Formula	Symmetry	Functional	Result
In4Ag3LiBa2	P-4m2, no. 115	DFT (r2SCAN)	unit cell volume 270.5 Å³; number of atoms in the cell 10
Al7NP3As3	R3m	GFN1-xTB (tight binding)	cell volume V (hexagonal axes, Z = 3) 849.0 Å³; volume per atom 20.21 Å³
BeP2	P41212	DFT (r2SCAN)	volume of the unit cell 394.0 Å³; number of atoms in the cell 24
Cs2MgSnS4	I-4	r²SCAN+rVV10	unit-cell volume 496.5 Å³; number of atoms in the cell 16
LiIn2BiS2	I-4m2	hybrid DFT (HSE06)	conventional cell volume (12 atoms) 327.5 Å³
Ge2N2O	Cmc2_1, no. 36	MACE-MPA-0+D3(BJ) (machine-learned potential)	unit-cell volume (Z = 4) 275.5 Å³
hauerite (MnS2)	Pa-3, no. 205	r²SCANh	unit cell volume (12 atoms) 225.6 Å³
Pb3Cs2Br8	C2/m, no. 12	r²SCAN+rVV10	volume of the unit cell (Z = 2) 1120 Å³
Sn4Fe	P4/mmm, no. 123	DFT (r2SCAN)	unit cell volume 120.9 Å³; number of formula units Z 1
ordered NbReS2.5Se1.5	P3m1, no. 156	PBE+D3(BJ)	volume of the unit cell (12 atoms) 224.3 Å³
Pt3Pd	I4/mmm	DFT (r2SCAN)	cell volume 121.3 Å³; number of formula units Z 2
Ti6Sr2O13	C2/m, no. 12	r²SCAN+U	volume of the unit cell (42 atoms) 520.4 Å³
AlPtTi6	Pm-3, no. 200	DFT (r2SCAN)	cell volume V 129.7 Å³; number of atoms in the cell 8
α-Bi2Mg3	-	DFT (r2SCAN)	unit cell volume 138.9 Å³; number of atoms in the cell 5
Cu3Te2Se	P-6m2, no. 187	MACE-MPA-0 (machine-learned potential)	unit cell volume (Z = 2) 289.5 Å³
ZnMnS2	P-4m2, no. 115	rVV10	unit-cell volume (4 atoms) 80.72 Å³; volume per atom 20.18 Å³